[PET-OMat-S (machine-learned potential)] Sc2YGaN4 (space group R3m, rhombohedral): enthalpy of formation = -1.4 eV atom⁻¹
[DFT (PBEsol)] ordered MgMnS1.5Se0.5 (space group Cm, monoclinic): enthalpy of formation = -0.9 eV atom⁻¹
[r2SCAN+rVV10] Ca9Sb3N2 (space group P-3m1, trigonal): enthalpy of formation = -1.1 eV atom⁻¹
[vdW-DF-cx] B2 YAu (space group Pm-3m, cubic): enthalpy of formation = -0.9 eV atom⁻¹
[AM05] CaSc2Pt3 (space group P4/mmm, tetragonal): enthalpy of formation = -1.1 eV atom⁻¹
[PET-OMat-S (machine-learned potential)] HfNbAsP (space group P63mc, hexagonal): enthalpy of formation = -0.9 eV atom⁻¹
[r2SCAN meta-GGA] Ta3N4 (space group Pnma, orthorhombic): enthalpy of formation = -1.3 eV atom⁻¹
[mBEEF] Ca2Ir3As4 (space group P4mm, tetragonal): enthalpy of formation = -0.7 eV atom⁻¹
[r2SCAN+D4] AgPd(IO3)3 (space group P-1, triclinic): enthalpy of formation = -0.3 eV atom⁻¹
[HSE06+D3(BJ)] ordered Al0.5Ga0.5S (space group Cm, monoclinic): enthalpy of formation = -0.9 eV atom⁻¹
[r2SCAN meta-GGA] CaFeIn5 (space group P4/mmm, tetragonal): enthalpy of formation = -0.2 eV atom⁻¹
[MACE-MPA-0 (machine-learned potential)] PaAsSe (space group P4/nmm, tetragonal): enthalpy of formation = -1.2 eV atom⁻¹
[r2SCAN+rVV10] CaSn2As2 (space group R-3m, rhombohedral): enthalpy of formation = -0.6 eV atom⁻¹
[r2SCAN meta-GGA] Fe3Co4Zn (space group P4/mmm, tetragonal): enthalpy of formation = -0.1 eV atom⁻¹
[HSE06 hybrid DFT] Ir2Au (space group I4/mmm, tetragonal): enthalpy of formation = 0.3 eV atom⁻¹
[DFT (PBEsol)] Mg3Zn3Se5Te (space group P3m1, trigonal): enthalpy of formation = -0.9 eV atom⁻¹
[r2SCAN+rVV10] KSnSb (space group P63mc): enthalpy of formation = -0.4 eV atom⁻¹
[r2SCAN+U] La2CrO5 (space group Pnma): enthalpy of formation = -3.2 eV atom⁻¹
[r2SCAN+rVV10] Ta2Se (space group P4/nmm), no spin: enthalpy of formation = -0.5 eV atom⁻¹
[RPA@r2SCAN] AuCu (space group Pm-3m, cubic): enthalpy of formation = -0.1 eV atom⁻¹ [expt.: AuCu (phase not stated): formation enthalpy -4.46 kcal/mol, or -0.0967 eV/atom (298.15 K)]
[r2SCAN+rVV10] silicon diiodide (space group P-3m1, trigonal): enthalpy of formation = 0.0 eV atom⁻¹
[r2SCAN meta-GGA] CaIrZnGa (space group Cmc21, orthorhombic): enthalpy of formation = -0.5 eV atom⁻¹
[LAK] Hf2Zr2O (space group P4/mmm, tetragonal): enthalpy of formation = -1.1 eV atom⁻¹
[MS1] Ba3GeO5 (space group P-43m, cubic): enthalpy of formation = -2.6 eV atom⁻¹